Ge5SSe3Te [R3m]; PET-OMAD-S (machine-learned potential); shear modulus (Hill average) 25.34 GPa; Young's modulus (Hill average) 63.64 GPa; elastic constant C11 98.71 GPa; elastic constant C12 28.49 GPa; elastic constant C13 31.69 GPa; elastic constant C33 42.66 GPa
Ti6FeCo5 [Cmmm]; r²SCAN; nearest neighbours (Ti–Fe) 2.57 Å; nearest neighbours (Ti–Co) 2.58 Å
calcium dioxide (CaO2) [Pna21]; HSE06 (remark: doubtful); hole mass (harmonic mean over directions) 3.168 m_e
SrPt3In2 [P6/mmm]; LDA; volume 20.0 Å³ per atom